First-principles data

With SevenNet-0 (machine-learned potential), we obtain for HfCoGe(001) (#62) (film thickness 7.1 Å) a surface energy σ of 1.99 J/m².

With DFT (r2SCAN), we obtain for Ti3SnO8(010) (#3) a surface energy σ of 1.33 J/m².

Calculations on the (041) surface of BaPtZn2 (Cmcm) with DFT (r2SCAN) yield a surface energy σ of 0.74 J/m².

With DFT (r2SCAN), we obtain for Ni8Al2Si(001) (#139) (NSP calculation) a surface energy σ of 2.46 J/m².

Calculations on the (01-13) surface of Sc3CuGa2 (P-3m1) with DFT (r2SCAN) yield a surface energy σ of 1.39 J/m².

With DFT (r2SCAN), we obtain for LaMgZn2(110) (#225) (terminated by LaMgZn2 over LaMgZn2) a surface energy σ of 1.00 J/m².

Calculations on the (100) surface of Mn2NbAl (Fm-3m) with DFT (r2SCAN) yield a surface energy σ of 1.96 J/m².

With DFT (r2SCAN), we obtain for the (001) surface of W5Ni6Pd7 (Pmmm) (no spin) a surface energy σ of 1.95 J/m².